DFT results

According to DFT-HSE06, KSb2F7 [P21/c, monoclinic] has a calculated band gap of 5.49 eV.

According to r2SCAN+rVV10, C14H12CdN4OS2 [C2/c, monoclinic] has a calculated band gap of 3.28 eV.

At the DFT-r2SCAN level, Sc5SnSe4 [I4/m, tetragonal] shows a calculated band gap of 0.00 eV.

At the rev-vdW-DF2 level, CdHgSTe [R3m, rhombohedral] (-3.6% equibiaxial strain in (10-10)) shows a calculated band gap of 0.00 eV.

According to DFT-PBEsol, a 2D sheet of Sb2S2Te (parallel-stacked bilayer, S on top of Sb) has a calculated band gap of 0.97 eV.

At the MN12-SX level, Cs2KOBr [P4/mmm, tetragonal] (same cell size and shape as Cs2KOI) (remark: doubtful: the run may have ended in a false, metastable or unconverged electronic or spin state) shows a calculated band gap of 0.73 eV.

At the HSE06+D3(BJ) level, C4H5IN2O [P-1, triclinic] (at a pressure of 4 GPa) shows a calculated band gap of 4.42 eV.

At the DFT-HSE06 level, MnHfF6 [Fm-3m, cubic] (spin-parallel state) shows a calculated band gap of 6.01 eV.

At the DFT-r2SCAN level, Y4Hf3Zr3O18 [Cm] (at 7.5 GPa) shows a calculated band gap of 3.43 eV.

At the HSE12 level, LaAg4 [I4/mmm, tetragonal] shows a calculated band gap of 0.00 eV.

At the DFT-HSE06 level, BaMg2AgAl [I4mm, tetragonal] shows a calculated band gap of 0.00 eV.

According to DFT-HSE06, Al5As3S3 [Pmm2, orthorhombic] has a calculated band gap of 2.30 eV.

According to DFT (LDA), Ba3Lu2S6 [I4/mmm, tetragonal] has a calculated band gap of 1.33 eV.

At the DFT-r2SCAN level, V2Ni3Ir4 [C2/m] shows a calculated band gap of 0.00 eV.

At the DFT-HSE06 level, SrCrO2 [P4/mmm] (+2% biaxial strain in the (100) plane, other dimensions held) shows a calculated band gap of 2.09 eV.

At the r2SCAN+rVV10 level, La4SbSeS2 [P2/m] shows a calculated band gap of 0.00 eV.

According to DFT-HSE06, Sc2S2Te [P-3m1, trigonal] has a calculated band gap of 1.64 eV.

At the DFT-r2SCAN level, Mg2Co5GaSi2 [P4/mbm, tetragonal] shows a calculated band gap of 0.00 eV.

At the DFT-HSE06 level, L21 UNi2In (+1.2% equibiaxial strain in (001)) shows a calculated band gap of 0.00 eV. Experiment gives unstrained UNi2In (MnCu2Al type, Fm-3m) a band gap of 0 eV (a metal, no gap).

At the r2SCAN+U level, AgCu3V4O12 [R3, rhombohedral] shows a calculated band gap of 0.00 eV.

According to DFT-r2SCAN, Mn2Fe7 [P-3m1, trigonal] has a calculated band gap of 0.00 eV.

According to DFT-HSE06, Cs2YbIBrCl2 [I4mm, tetragonal] has a calculated band gap of 3.15 eV.

According to r2SCAN+rVV10, Ba4AsH5 [C2/m] has a calculated band gap of 1.43 eV.

At the evGW0@r2SCAN level, ordered Sn0.125Si0.875 [Cm, monoclinic] shows a calculated band gap of 0.86 eV.

According to DFT-HSE06, C19H13BF2N2O2 [Cc] has a calculated band gap of 2.36 eV.

At the r2SCAN+rVV10 level, YMgAlSe4 [Imma, orthorhombic] shows a calculated band gap of 1.02 eV.

At the DFT-HSE06 level, KSbF4 [Pmmn, orthorhombic] shows a calculated band gap of 5.69 eV.

At the r2SCAN+rVV10 level, K2CoF2Br2 [C2/m, monoclinic] (-1% equibiaxial strain in (001)) shows a calculated band gap of 1.60 eV.

At the DFT-HSE06 level, BeB10C4 [C2, monoclinic] shows a calculated band gap of 2.16 eV.

According to vdW-DF-cx, RhAs2 [P21/c, monoclinic] has a calculated band gap of 0.28 eV. Experimentally, RhAs2 (P21/c) has an optical gap of 1.15 eV (powder, 298 K, diffuse reflectance).

According to DFT-r2SCAN, Sr3Ga8 [Immm, orthorhombic] has a calculated band gap of 0.00 eV.

According to HSE12s, MgCd2HgSe4 [Pmm2, orthorhombic] has a calculated band gap of 1.49 eV.